Computed values

Ce2N5PuTa [#36] / DFT-r2SCAN / volume of the conventional unit cell: 524.9 Å³ / number of atoms in the cell: 36